Calculated properties

We ran r²SCAN on PdPtSi in Pnma and found that its states at Fermi level with spin-orbit coupling is 0.18 per eV per atom.

We ran r²SCAN on Sc3Ag2Ga in P4/mmm and found that its mean Bader basin volume (Sc) is 12.1 Å³, its mean Bader basin volume (Ag) is 27.3 Å³ and its mean Bader basin volume (Ga) is 26.0 Å³.

When Hf2N3Ru in Immm is calculated with HSE06, the volume is 11 Å³/atom.

We ran r²SCAN on FePRu in Pnma and found that its field gradient Vzz (P) is -2.08 ×10²¹ V/m² and its field gradient's asymmetry (P) is 0.80.

We ran r²SCAN on SmCo2Ge2 in I4/mmm and found that its Curie Weiss temperature without 4f moments is -257 K.

We ran GFN1-xTB (tight binding) on MoS4W in P-6m2 (+3% biaxial strain in the (0001) plane) (remark: doubtful: it relaxed to a cell whose proportions differ from the given one's by over 8%) and found that its volume is 18 Å³/atom.

When Cs2ScInTe4 in Fddd is calculated with r2SCAN+rVV10, the calculated least direct gap with spin-orbit coupling is 2.10 eV.

We ran r2SCAN+rVV10 on C22H18CuLu2N2O18 in P-1 and found that its exfoliation energy is 18.0 meV/Å², its exfoliation energy is 25 meV/atom, its layer ionisation energy is 5.37 eV and its layer electron affinity is 3.39 eV.